With PBEsol against the same mixture relaxed again, we obtain for Zr2Hf4K2C3O6 (C2/m, monoclinic) (compare: mixture) an energy in PBEsol above the mixture of its competing phases of 40 meV per atom.